First-principles data

r2SCAN predicts that La3Rh2Zn9 (Immm, orthorhombic) has a nearest neighbours (Zn–Zn) of 2.53 Å, a nearest neighbours (Rh–Zn) of 2.58 Å, a nearest neighbours (La–Rh) of 3.03 Å and a nearest neighbours (La–Zn) of 3.06 Å. r2SCAN+rVV10 gives SnAs3Te6 (P2_1/m, monoclinic) a nearest neighbours (As–Te) of 2.63 Å and a nearest neighbours (Sn–Te) of 2.94 Å. r2SCAN gives Ce2CmN3 (Immm) a nearest neighbours (Ce–N) of 2.52 Å and a nearest neighbours (Cm–N) of 2.54 Å. r2SCAN gives Zr6RhZn (R-3, rhombohedral) a nearest neighbours (Zr–Zr) of 2.72 Å, a nearest neighbours (Zr–Rh) of 2.82 Å and a nearest neighbours (Zr–Zn) of 3.02 Å. r2SCAN+U gives Mn3WO6 (R3, rhombohedral) a nearest neighbours (W–O) of 1.88 Å and a nearest neighbours (Mn–O) of 2.07 Å. r2SCAN gives SrNiIn (C2/m, monoclinic) a nearest neighbours (Ni–Ni) of 2.48 Å, a nearest neighbours (Ni–In) of 2.58 Å and a nearest neighbours (Sr–Ni) of 2.90 Å. r2SCAN+rVV10 predicts that LiAgYCl5 (C2/c, monoclinic) has a nearest neighbours (Li–Cl) of 2.36 Å, a nearest neighbours (Ag–Cl) of 2.56 Å and a nearest neighbours (Y–Cl) of 2.63 Å. r2SCAN gives Cs2MgHF3 (Immm, orthorhombic) a nearest neighbours (Mg–F) of 1.97 Å, a nearest neighbours (Mg–H) of 2.12 Å and a nearest neighbours (Cs–F) of 2.99 Å. r2SCAN predicts that Ca2CmNbO6 (Pc, monoclinic) has a nearest neighbours (Nb–O) of 1.97 Å, a nearest neighbours (Ca–O) of 2.26 Å and a nearest neighbours (Cm–O) of 2.29 Å. r2SCAN gives HfTiPd14 (P4/mmm, tetragonal) a nearest neighbours (Ti–Pd) of 2.73 Å, a nearest neighbours (Pd–Pd) of 2.75 Å and a nearest neighbours (Hf–Pd) of 2.76 Å. r2SCAN gives Ba2AlSi (Amm2, orthorhombic) a nearest neighbours (Al–Si) of 2.59 Å, a nearest neighbours (Ba–Si) of 3.49 Å and a nearest neighbours (Ba–Al) of 3.52 Å. r2SCAN+rVV10 gives Ba8PtN2 (C2/m) a nearest neighbours (Ba–N) of 2.44 Å and a nearest neighbours (Ba–Pt) of 3.08 Å. r2SCAN gives RbOs2O6 beta-pyrochlore a nearest neighbours (Os–O) of 1.91 Å and a nearest neighbours (Rb–O) of 3.12 Å. r2SCAN+U gives MgZn2Mn3O8 (P1, triclinic) a nearest neighbours (Mn–O) of 1.89 Å, a nearest neighbours (Zn–O) of 1.91 Å and a nearest neighbours (Mg–O) of 2.03 Å. r2SCAN gives Hf2Se3 (R-3) a nearest neighbours (Hf–Se) of 2.68 Å. r2SCAN+U gives BaNiB2O5 (P1, triclinic) a nearest neighbours (B–O) of 1.36 Å, a nearest neighbours (Ni–O) of 1.94 Å and a nearest neighbours (Ba–O) of 2.71 Å. r2SCAN+rVV10 predicts that C8H12Br4 (P2_1/c, monoclinic) has a nearest neighbours (C–H) of 1.09 Å and a nearest neighbours (C–Br) of 1.98 Å. r2SCAN+rVV10 predicts that Na2U3S8 (C2/m, monoclinic) has a nearest neighbours (U–S) of 2.59 Å and a nearest neighbours (Na–S) of 2.87 Å. r2SCAN gives Fe2NiPtN (P4/mmm) a nearest neighbours (Ni–N) of 1.89 Å, a nearest neighbours (Fe–N) of 1.93 Å and a nearest neighbours (Fe–Pt) of 2.70 Å. r2SCAN+rVV10 gives TaI2Br5 (I4mm, tetragonal) a nearest neighbours (Ta–Br) of 2.37 Å and a nearest neighbours (I–I) of 2.96 Å. r2SCAN predicts that Nb5Mo (Cmmm, orthorhombic) has a nearest neighbours (Nb–Mo) of 2.79 Å and a nearest neighbours (Nb–Nb) of 2.82 Å. r2SCAN+rVV10 gives Na3Bi2NpSe6 (C2/m, monoclinic) a nearest neighbours (Bi–Se) of 2.95 Å, a nearest neighbours (Np–Se) of 2.95 Å and a nearest neighbours (Na–Se) of 2.99 Å. r2SCAN predicts that Ti5TaRh6 (Immm, orthorhombic) has a nearest neighbours (Ti–Rh) of 2.57 Å and a nearest neighbours (Ti–Ta) of 2.74 Å. r2SCAN gives ScGaAl (Pnma, orthorhombic) a nearest neighbours (Ga–Al) of 2.54 Å and a nearest neighbours (Sc–Ga) of 2.83 Å. r2SCAN+rVV10 predicts that EuMn2O8 (P-3m1, trigonal) has a nearest neighbours (Mn–O) of 1.57 Å and a nearest neighbours (Eu–O) of 2.34 Å. r2SCAN gives Fe3Al (triiron aluminide) (Pm-3n, cubic) a nearest neighbours (Fe–Fe) of 2.31 Å and a nearest neighbours (Fe–Al) of 2.58 Å. r2SCAN predicts that Cs2CaTa2O7 (I4/mmm, tetragonal) has a nearest neighbours (Ta–O) of 1.86 Å, a nearest neighbours (Ca–O) of 2.71 Å and a nearest neighbours (Cs–O) of 2.91 Å. r2SCAN gives HfZr2Ru3 (P-3m1, trigonal) a nearest neighbours (Zr–Ru) of 2.80 Å and a nearest neighbours (Hf–Ru) of 2.81 Å. r2SCAN gives YScF6 (Fm-3m) a nearest neighbours (Sc–F) of 2.02 Å and a nearest neighbours (Y–F) of 2.17 Å. r2SCAN gives Tb (elemental terbium) (Im-3m, cubic) a nearest neighbours (Tb–Tb) of 3.48 Å. r2SCAN gives MgIn2IrO6 (R3) a nearest neighbours (Ir–O) of 2.02 Å, a nearest neighbours (Mg–O) of 2.04 Å and a nearest neighbours (In–O) of 2.12 Å. r2SCAN gives Ti8In4BN3 (P-3m1, trigonal) a nearest neighbours (Ti–N) of 2.10 Å, a nearest neighbours (Ti–B) of 2.16 Å and a nearest neighbours (Ti–In) of 2.98 Å.